First-principles data

Calculations on CdAl in R-3m, No. 166 with DFT-PBEsol yield a cell volume V (hexagonal axes) of 113.1 Å³ and a number of formula units Z of 3.
With DFT-PBE, we obtain for Ta3Al5 in Pmmm a cell volume V (Z = 1) of 131.0 Å³.
With AM05, we obtain for Hf2CuC in P6_3/mmc, No. 194 a cell volume V (8 atoms) of 119.8 Å³.
With DFT (LDA), we obtain for MgCo6P4 in P-6m2, No. 187 a cell volume V (Z = 1) of 118.8 Å³ and a volume per atom of 10.80 Å³.
With DFT-r2SCAN, we obtain for ZrAl2Ga in I4/mmm a cell volume V (8 atoms) of 139.5 Å³.
Calculations on ScAs3S6 in P1 with r²SCAN+rVV10 yield a cell volume V of 1970 Å³ and a number of atoms in the cell of 80.
Calculations on CeRhAs in P6_3mc, No. 186 with DFT-r2SCAN yield a cell volume V (Z = 2) of 120.3 Å³.
With DFT-PBE, we obtain for GaY3N4 in P-43m, No. 215 a cell volume V (8 atoms) of 133.0 Å³.
With r²SCAN+rVV10, we obtain for K3SmDy2S6 in C2/m, No. 12 a cell volume V (24 atoms) of 619.0 Å³.
With r²SCAN+D4, we obtain for CuC2NH2Br in P-1, No. 2 a cell volume V (14 atoms) of 187.6 Å³ and a volume per atom of 13.40 Å³.
Calculations on InPd4BiSb2 in Cc, No. 9 with DFT-PBEsol yield a cell volume V (Z = 4) of 653.0 Å³.
Calculations on CsLiH2O2 in Pm, No. 6 with DFT-PBE yield a cell volume V of 95.30 Å³, a number of formula units Z of 1 and a volume per atom of 15.88 Å³.
With PET-OMat-S+D3(BJ) (machine-learned potential), we obtain for C14H10 in P2_1, No. 4 a cell volume V (Z = 2) of 458.0 Å³.
Calculations on GeSi2Te5 in P21/c with r²SCAN+rVV10 yield a cell volume V (Z = 4) of 1100 Å³.
With r²SCAN+D3(BJ), we obtain for Ca2Al2Se3Te2 in P-3m1, No. 164 a cell volume V (Z = 1) of 259.4 Å³.
Calculations on Sr2AsI in R-3m, No. 166 with r²SCAN+rVV10 yield a cell volume V (hexagonal axes, 12 atoms) of 424.9 Å³.
With DFT-PBEsol, we obtain for ordered Cd0.8Hg0.2S0.8Te0.2 in Cm, No. 8 a cell volume V of 531.9 Å³ and a number of atoms in the cell of 20.
With DFT-PBEsol, we obtain for LuCo2Ge2 in I4/mmm, No. 139 a cell volume V of 148.2 Å³ and a number of atoms in the cell of 10.
Calculations on Ta2CSb in P6_3/mmc, No. 194 with DFT (LDA) yield a cell volume V of 122.1 Å³ and a number of formula units Z of 2.
With DFT-HSE06, we obtain for HfNiAgAl in F-43m a cell volume V of 251.4 Å³ and a number of formula units Z of 4.
Calculations on Rb2Au6Se3S in Cm with PET-MAD-S 1.6 (machine-learned potential) yield a cell volume V of 695.0 Å³ and a number of formula units Z of 2.
With r²SCAN+rVV10, we obtain for RhHf6Mo11O48 in Cm, No. 8 a cell volume V (Z = 2) of 1977 Å³.
Calculations on K3Co2PaO6 in C2/m, No. 12 with r²SCAN+U yield a cell volume V of 338.6 Å³ and a number of formula units Z of 2.
Calculations on Ba3SnS in Pnma, No. 62 with r²SCAN+rVV10 yield a cell volume V (Z = 4) of 827.2 Å³.